| formula | space group | theory | reciprocal of the direction-averaged inverse hole effective mass [m_0] |
|---|---|---|---|
| monoclinic SnPbSi2O8 | C2/m | LDA | 1.390 |